Computed values

- RhSiTe3 (No. 148), at 600 K: r2SCAN+rVV10 frequency below which heat is carried (50%) 41 cm-1, frequency below which heat is carried (90%) 79 cm-1
- zircon-type dysprosium vanadate, at 600 K: DFT-r2SCAN frequency below which heat is carried (50%) 66 cm-1, frequency below which heat is carried (90%) 267 cm-1
- AgAuAl2O4 (No. 187), at 300 K: DFT-r2SCAN frequency below which heat is carried (50%) 117 cm-1, frequency below which heat is carried (90%) 370 cm-1
- BaGeOF4 (Pbcm), at 600 K: DFT-r2SCAN frequency below which heat is carried (50%) 55 cm-1, frequency below which heat is carried (90%) 437 cm-1
- Ni2MnSnO6 (No. 146), at 300 K: r2SCAN+U frequency below which heat is carried (50%) 75 cm-1, frequency below which heat is carried (90%) 143 cm-1
- La2B4O9 (No. 2), at 600 K: DFT-r2SCAN frequency below which heat is carried (50%) 64 cm-1, frequency below which heat is carried (90%) 244 cm-1
- GaCr3HfSe8 (No. 160), at 600 K: DFT-r2SCAN frequency below which heat is carried (50%) 33 cm-1, frequency below which heat is carried (90%) 75 cm-1
- LiCaSb (No. 62), at 300 K: DFT-r2SCAN frequency below which heat is carried (50%) 52 cm-1, frequency below which heat is carried (90%) 102 cm-1